DFT results

1. GeMnO6Ti (space group P42nm): r2SCAN+U per-axis rms displacement of Mn atoms from equilibrium at 0 K 0.034 angstrom, per-axis rms displacement of Ti atoms from equilibrium at 0 K 0.038 angstrom, per-axis rms displacement of Ge atoms from equilibrium at 0 K 0.033 angstrom, per-axis rms displacement of O atoms from equilibrium at 0 K 0.051 angstrom
2. hexagonal GaO3Y (space group P63cm): r2SCAN per-axis rms displacement of Y atoms from equilibrium at 0 K 0.034 angstrom, per-axis rms displacement of Ga atoms from equilibrium at 0 K 0.036 angstrom, per-axis rms displacement of O atoms from equilibrium at 0 K 0.053 angstrom